intermetallic MgNi2Zn3 in No. 191 by HISS → conventional cell volume 86.03 Å³, number of formula units Z 1
ZrSi5C5Sn in No. 156 by PBEsol → unit cell volume (12 atoms) 156.2 Å³, volume per atom 13.01 Å³
CaSrPb2O6 (calcium strontium lead oxide) in No. 123 by PBEsol → unit cell volume 149.7 Å³, number of formula units Z 1
Ca2MoN3 (calcium molybdenum nitride) in No. 2 by PBEsol → cell volume (12 atoms) 176.9 Å³
RbPrW2O8 (rubidium praseodymium tungsten oxide) in No. 15 by r²SCAN → volume of the unit cell 683.5 Å³, number of atoms in the cell 48
intermetallic Ni6Au2SnPb11 in No. 6 by HSE12 → cell volume 440.0 Å³, number of formula units Z 1
BaSnCuSe3 (barium tin copper selenide) in No. 11 by PBEsol → cell volume V 314.1 Å³, number of atoms in the cell 12
Y5Al2O2 (yttrium aluminum oxide) in No. 74 by PBEsol → unit-cell volume (Z = 4) 797.8 Å³, volume per atom 22.16 Å³
perovskite potassium trifluoromagnesate in No. 221 by PBE → conventional cell volume 66.25 Å³, number of atoms in the cell 5
Ti3MoC4 (titanium molybdenum carbide) in No. 166 by HSE03 → cell volume (hexagonal axes, Z = 3) 239.6 Å³
La2MgNi3Sb4 (lanthanum magnesium nickel antimonide) in No. 115 by r²SCAN → volume of the unit cell (Z = 1) 216.1 Å³
LiHgPO4 in No. 62 by PET-OMat-S (machine-learned potential) → unit cell volume 353.7 Å³, number of atoms in the cell 28, volume per atom 12.63 Å³
Zr5Se8 (zirconium selenide) in No. 8 by r²SCAN+rVV10 → cell volume V (Z = 2) 614.6 Å³
ZrNb5C5 (zirconium niobium carbide) in No. 12 by r²SCAN → unit cell volume (22 atoms) 273.7 Å³
Sb2O2(SO4) in P21212 by r²SCAN+rVV10 → cell volume V 268.2 Å³, number of formula units Z 2, volume per atom 14.90 Å³
PbFCl-type zirconium oxide sulfide by r²SCAN+D3(BJ) → unit cell volume 81.69 Å³, number of formula units Z 2, volume per atom 13.62 Å³
V2Ni5Pd in I4/mmm by PBEsol → unit cell volume (Z = 2) 183.3 Å³
BiOS in Cmce by r²SCAN → unit cell volume (Z = 8) 439.9 Å³, volume per atom 18.33 Å³
Ca6Cu2AuBi3 in Immm by HISS → volume of the unit cell 658.2 Å³, number of atoms in the cell 24
Na2UF8 (sodium uranium fluoride) in No. 139 by r²SCAN+U → volume of the conventional unit cell (22 atoms) 316.4 Å³, volume per atom 14.38 Å³
AgAlSiSe4 in No. 82 by optB88-vdW → cell volume (14 atoms) 351.6 Å³
AcC9 in P-3m1 by r²SCAN+D4 → cell volume V 216.8 Å³, number of atoms in the cell 20
Sc2AgTiN4 (scandium silver titanium nitride) in No. 187 by PET-OMAD-S (machine-learned potential) → unit-cell volume 101.6 Å³, number of formula units Z 1
RhSeI in P3m1 by rev-vdW-DF2 → unit cell volume 72.00 Å³, number of atoms in the cell 3
Y3Al3In2N8 in P2/m by r²SCAN → cell volume V (16 atoms) 195.6 Å³
TiNbSi2 (titanium niobium silicide) in No. 47 by LDA → cell volume 58.28 Å³, number of formula units Z 1
V3GeC in Cmcm by r²SCAN → unit cell volume 237.8 Å³, number of formula units Z 4
SnGe4S4Te in No. 160 by PBEsol → unit-cell volume (hexagonal axes) 645.0 Å³, number of atoms in the cell 30
CaEuSnCl6 in P3m1 by r²SCAN+rVV10 → cell volume V (Z = 1) 236.6 Å³
Cs2RuBr2Cl4 in No. 139 by r²SCAN → cell volume V (18 atoms) 572.5 Å³
cubic lanthanum(III) oxide by r²SCAN → cell volume 1474 Å³, number of formula units Z 16, volume per atom 18.42 Å³
Eu2OTe in No. 166 by PBE → cell volume (hexagonal axes, Z = 3) 288.9 Å³